Computed values

[HSE] KLuO₂ (R3̄m): net magnetic moment μ = 0.00 μ_B/atom
[r²SCAN] UCrC₂ (Pnma): V/N = 11.7 Å3/atom